Simulation summary

Q: What does HSE06 give for C<sub>10</sub>H<sub>12</sub>N<sub>2</sub>NiO<sub>6</sub>S<sub>2</sub> (P-1, no. 2)?
A: The theoretical min. direct gap is 3.84 eV.

Task: estimate the r2SCAN result for Ca<sub>2</sub>CrNbO<sub>6</sub> (Fm-3m, no. 225).
Answer: Curie–Weiss temperature -277 K

Task: estimate the HSE06 result for W substituting for Mo (site 1 of 2) in SrCaMo2O8 (I-4m2) (1 in 8).
Answer: theoretical largest gap near E<sub>F</sub> 5.554 eV and theoretical energy gap between occupied and unoccupied states 5.554 eV

Task: estimate the r2SCAN+rVV10 result for amorphous zirconium niobium lanthanum oxide (Nb/(Zr+Nb+La) = 0.3, La/(Zr+Nb+La) = 0.2) (remark: a learned potential made the glass).
Answer: harmonic lattice specific heat C<sub>V</sub> at 500 K 0.509 J/g·K and harmonic lattice specific heat C<sub>V</sub> at 600 K 0.526 J/g·K

Q: What does r2SCAN give for Zr<sub>3</sub>NiP<sub>2</sub> (Pnma, no. 62)?
A: The magnetic moment is 0.00 μB/atom.

Q: What does HSE06 give for Pt5ZnSi (P4/mmm) (remark: without LO-TO splitting)?
A: The maximum zone-center phonon frequency (no LO-TO splitting) is 379 1/cm.

Task: estimate the PBEsol result for CuAl2-type dimolybdenum boride (ε = +1% along [001], all other strain components zero).
Answer: DOS near E<sub>F</sub> (about ±0.2 eV) 0.689 states/eV per atom, elastic strain energy 1.769 meV per atom and axial stress under uniaxial loading (tensile positive) 4.774 GPa

Q: What does r2SCAN+rVV10 give for Ba<sub>4</sub>Pt (P2/m, no. 10)?
A: The ρ<sub>calc</sub> is 4.72 g/cm3.